{"formula": "amorphous Si78Al22 oxynitride with 60% N", "xc": "r2SCAN+rVV10", "remark": "a learned potential made the glass", "high-frequency dielectric constant": 3.44, "static permittivity εs": 7.61}
{"formula": "non-crystalline 45SnO2–19.4Al2O3–18.6In2O3–17.1Ga2O3 (mol%)", "xc": "r2SCAN+rVV10", "remark": "a learned potential made the glass", "high-frequency dielectric constant": 3.88, "static permittivity εs": 13.6}
{"formula": "amorphous Sn57Ga23Ge20 oxide", "xc": "r2SCAN+rVV10", "remark": "a learned potential made the glass", "high-frequency dielectric constant": 3.87, "static permittivity εs": 13.3}
{"formula": "non-crystalline 67.2Al2O3–27.6HfO2–5.2Ta2O5 (mol%)", "xc": "r2SCAN+rVV10", "remark": "a learned potential made the glass", "high-frequency dielectric constant": 3.27, "static permittivity εs": 11.6}
{"formula": "non-crystalline Al0.85Sc0.15O1.225N0.183", "xc": "r2SCAN+rVV10", "remark": "a learned potential made the glass", "high-frequency dielectric constant": 3.24, "static permittivity εs": 10.5}
{"formula": "non-crystalline Al0.6La0.33Mg0.07O1.047N0.278", "xc": "r2SCAN+rVV10", "remark": "a learned potential made the glass", "high-frequency dielectric constant": 3.75, "static permittivity εs": 15.6}
{"formula": "non-crystalline Si0.5B0.22Mg0.18Al0.1O1.207N0.302", "xc": "r2SCAN+rVV10", "remark": "a learned potential made the glass", "high-frequency dielectric constant": 2.63, "static permittivity εs": 6.09}
{"formula": "amorphous Hf62Al38 oxide", "xc": "r2SCAN+rVV10", "remark": "a learned potential made the glass", "high-frequency dielectric constant": 3.89, "static permittivity εs": 17.2}
{"formula": "non-crystalline 86.6SiO2–10.3MgO–3.1P2O5 (mol%)", "xc": "r2SCAN+rVV10", "remark": "a learned potential made the glass", "high-frequency dielectric constant": 2.22, "static permittivity εs": 4.40}
{"formula": "amorphous Hf77Ti12Si11 oxide", "xc": "r2SCAN+rVV10", "remark": "a learned potential made the glass", "high-frequency dielectric constant": 4.28, "static permittivity εs": 19.2}
{"formula": "non-crystalline 85.2In2O3–14.8SnO2 (mol%)", "xc": "r2SCAN+rVV10", "remark": "a learned potential made the glass", "high-frequency dielectric constant": 4.56, "static permittivity εs": 15.5}
{"formula": "non-crystalline SiO1.31N0.46", "xc": "r2SCAN+rVV10", "remark": "a learned potential made the glass; the cells have voids", "high-frequency dielectric constant": 2.59, "static permittivity εs": 4.79}
{"formula": "non-crystalline 54La2O3–24Y2O3–22Al2O3 (mol%)", "xc": "r2SCAN+rVV10", "remark": "a learned potential made the glass", "high-frequency dielectric constant": 3.92, "static permittivity εs": 21.1}
{"formula": "non-crystalline 71.8HfO2–21.8Y2O3–6.4Ta2O5 (mol%)", "xc": "r2SCAN+rVV10", "remark": "a learned potential made the glass", "high-frequency dielectric constant": 4.21, "static permittivity εs": 20.6}